DFT results

crystal; space group; case; theory; remark; result
TeSe3O; P1, triclinic; N dopant on an O site, 1a position (0.33, 0.8, 0.02), optimal growth conditions for forming this defect; r²SCAN+rVV10 with HSE06 band edges; further charges may be stable; "formation energy at the VBM for charge state +1 3.36 eV; formation energy at the VBM for charge state 0 2.84 eV; formation energy at the VBM for charge state -1 3.12 eV"
PdGeS3; C2/m, monoclinic; Al dopant on a Ge site, at the defect's most favorable μ limit; r²SCAN+rVV10 with HSE06 band edges; -; "formation energy at the VBM for charge state 0 1.57 eV; formation energy at the VBM for charge state -1 1.71 eV"
Dy2ZnS4; Pnma; Zr on Dy's site, site 4a at 0 0 0, in the growth that favours it most; r²SCAN with HSE06 band edges; -; "formation energy at the VBM for charge state +1 -1.77 eV; formation energy at the VBM for charge state 0 0.63 eV; formation energy at the VBM for charge state -1 3.76 eV; formation energy at the VBM for charge state -2 7.44 eV"
Sn2O3; R-3; N on O's site, in the growth that favours it most; r²SCAN+rVV10 with HSE06 band edges; -; "formation energy at the VBM for charge state +1 2.07 eV; formation energy at the VBM for charge state 0 2.11 eV; formation energy at the VBM for charge state -1 3.03 eV"
marcasite-type OsTe2; -; Se dopant on a Te site, at the defect's most favorable μ limit; r²SCAN with HSE06 band edges; -; "formation energy at the VBM for charge state +2 1.11 eV; formation energy at the VBM for charge state +1 0.67 eV; formation energy at the VBM for charge state 0 0.31 eV"
BiSe2; C2/m, monoclinic; H at an interstitial site, at the defect's most favorable μ limit; r²SCAN+rVV10 with HSE06 band edges; -; "formation energy at the VBM for charge state +1 0.54 eV; formation energy at the VBM for charge state -1 1.78 eV"
Ba2TiO4; P21/c; O vacancy, site 4e at 0.33 0.24 0.81, in the growth that favours it most; r²SCAN with HSE06 band edges; further charges may be stable; "formation energy at the VBM for charge state +2 -6.71 eV; formation energy at the VBM for charge state +1 -3.27 eV; formation energy at the VBM for charge state 0 0.65 eV; formation energy at the VBM for charge state -1 5.95 eV"
AgAlSiSe4; I-4; N on Se's site, in the growth that favours it most; r²SCAN+rVV10 with HSE06 band edges; further charges may be stable; "formation energy at the VBM for charge state 0 2.79 eV; formation energy at the VBM for charge state -1 3.21 eV"
HfS2; Fd-3m; P on S's site, in the growth that favours it most; r²SCAN with HSE06 band edges; further charges may be stable; "formation energy at the VBM for charge state +3 -0.49 eV; formation energy at the VBM for charge state +2 0.64 eV; formation energy at the VBM for charge state +1 1.19 eV; formation energy at the VBM for charge state 0 1.78 eV; formation energy at the VBM for charge state -1 2.51 eV"
MgHgSi2P4; I-4; Hg on Mg's site, in the growth that favours it most; r²SCAN with HSE06 band edges; -; "formation energy at the VBM for charge state +2 0.48 eV; formation energy at the VBM for charge state +1 0.11 eV; formation energy at the VBM for charge state 0 0.05 eV"
CsDyS4; P4/nbm, tetragonal; As dopant on a S site, at the defect's most favorable μ limit; r²SCAN+rVV10 with HSE06 band edges; -; "formation energy at the VBM for charge state 0 2.61 eV; formation energy at the VBM for charge state -1 3.22 eV"
Ba2BiO4; P1, triclinic; vacancy on the Ba sublattice, 1a position (0, 0, 0), optimal growth conditions for forming this defect; r²SCAN with HSE06 band edges; further charges may be stable; formation energy at the VBM for charge state -2 1.44 eV
CaSe2O5; Pbca, orthorhombic; F dopant on an O site, 8c site (0.1, 0.52, 0.18), most favorable growth conditions for this defect; r²SCAN with HSE06 band edges; further charges may be stable; "formation energy at the VBM for charge state +1 -0.89 eV; formation energy at the VBM for charge state 0 1.34 eV; formation energy at the VBM for charge state -1 4.19 eV"
Ca(N3)2; Fddd, orthorhombic; vacancy on the N sublattice, 16g, (x, y, z) = (0.12, 0.12, 0.5), μ_i fixed by the compound's decomposition phases; r²SCAN with HSE06 band edges; -; "formation energy at the VBM for charge state +1 -2.86 eV; formation energy at the VBM for charge state 0 0.63 eV; formation energy at the VBM for charge state -1 5.14 eV"
Sr6SnO8; Fm-3m; Sn on Sr's site, in the growth that favours it most; r²SCAN with HSE06 band edges; further charges may be stable; "formation energy at the VBM for charge state +2 -3.83 eV; formation energy at the VBM for charge state +1 -0.79 eV; formation energy at the VBM for charge state 0 1.39 eV"
spinel ZnIn2O4; Fd-3m, cubic; Cl dopant on an O site, at the defect's most favorable μ limit; r²SCAN with HSE06 band edges; further charges may be stable; formation energy at the VBM for charge state +1 -1.90 eV
Ag2BeGeSe4; I-4; Se vacancy, in the growth that favours it most; r²SCAN with HSE06 band edges; -; "formation energy at the VBM for charge state +2 0.98 eV; formation energy at the VBM for charge state +1 1.19 eV; formation energy at the VBM for charge state 0 1.58 eV; formation energy at the VBM for charge state -1 3.18 eV; formation energy at the VBM for charge state -2 4.51 eV"
BaYCuTe2Se; Cmcm; interstitial H, in the growth that favours it most; r²SCAN+rVV10 with HSE06 band edges; -; "formation energy at the VBM for charge state +1 1.32 eV; formation energy at the VBM for charge state 0 1.92 eV; formation energy at the VBM for charge state -1 2.75 eV"
ordered K1.25Na0.75MoO4; P1, triclinic; interstitial O, at the defect's most favorable μ limit; r²SCAN with HSE06 band edges; -; "formation energy at the VBM for charge state +1 0.66 eV; formation energy at the VBM for charge state 0 1.94 eV; formation energy at the VBM for charge state -1 5.39 eV; formation energy at the VBM for charge state -2 9.25 eV"
Sc2S3; Fddd; Mn on Sc's site, site 16g at 0.12 0.12 0.04, in the growth that favours it most; r²SCAN with HSE06 band edges; -; formation energy at the VBM for charge state -1 1.53 eV
Ca2Ge3O8; C2/m, monoclinic; N dopant on an O site, 4i, frac. coords. 0.1 0 0.4, growth conditions minimizing the defect's E_form; r²SCAN with HSE06 band edges; further charges may be stable; "formation energy at the VBM for charge state 0 3.16 eV; formation energy at the VBM for charge state -1 5.25 eV"
sulvanite-type Cu3VSe4; -; As dopant on a Se site, at the defect's most favorable μ limit; r²SCAN with HSE06 band edges; further charges may be stable; "formation energy at the VBM for charge state 0 1.17 eV; formation energy at the VBM for charge state -1 1.49 eV"
In2GaF5; C2/c, monoclinic; vacancy on the F sublattice, 8f (0.06, 0.31, 0.16), growth conditions giving the lowest defect formation energy; r²SCAN+rVV10 with HSE06 band edges; -; "formation energy at the VBM for charge state +1 -0.53 eV; formation energy at the VBM for charge state 0 1.56 eV; formation energy at the VBM for charge state -1 3.14 eV"
2H-AgCoO2; P63/mmc; F on O's site, in the growth that favours it most; r²SCAN with HSE06 band edges; further charges may be stable; formation energy at the VBM for charge state +1 -0.37 eV
Mg3TeO6; R3; Mg vacancy, site 3a at 0 0 0.49, in the growth that favours it most; r²SCAN with HSE06 band edges; -; "formation energy at the VBM for charge state +2 2.51 eV; formation energy at the VBM for charge state -1 5.57 eV; formation energy at the VBM for charge state -2 8.07 eV"
La3InO6; Cmc21; Zr on La's site, site 8b at 0.2 0.39 0.04, in the growth that favours it most; r²SCAN with HSE06 band edges; further charges may be stable; "formation energy at the VBM for charge state +1 -1.70 eV; formation energy at the VBM for charge state -1 5.41 eV"
BaSiF6; R-3m; O on F's site, in the growth that favours it most; r²SCAN with HSE06 band edges; -; "formation energy at the VBM for charge state 0 1.89 eV; formation energy at the VBM for charge state -1 6.30 eV"
RuSe2; Pa-3; interstitial H, in the growth that favours it most; r²SCAN with HSE06 band edges; -; "formation energy at the VBM for charge state +1 0.44 eV; formation energy at the VBM for charge state 0 1.69 eV"
Ba2GaGeN; P21/m, monoclinic; Mg dopant on a Ga site, at the defect's most favorable μ limit; r²SCAN+rVV10 with HSE06 band edges; further charges may be stable; formation energy at the VBM for charge state -1 1.13 eV
SrSi7P10; P1; P vacancy, site 1a at 0.55 0.16 0.91, in the growth that favours it most; r²SCAN with HSE06 band edges; -; "formation energy at the VBM for charge state +1 0.51 eV; formation energy at the VBM for charge state 0 1.35 eV; formation energy at the VBM for charge state -1 2.51 eV"
K6Si2O7; P21/c; F on O's site, site 4e at 0.01 0.21 0.43, in the growth that favours it most; r²SCAN with HSE06 band edges; -; "formation energy at the VBM for charge state +1 -2.33 eV; formation energy at the VBM for charge state -1 6.30 eV"
Sr2MgMoO6; I4/m, tetragonal; vacancy on the O sublattice, 8h position, fractional coordinates 0.22, 0.29, 0, optimal growth conditions for forming this defect; r²SCAN with HSE06 band edges; further charges may be stable; "formation energy at the VBM for charge state +2 -5.06 eV; formation energy at the VBM for charge state +1 -2.50 eV"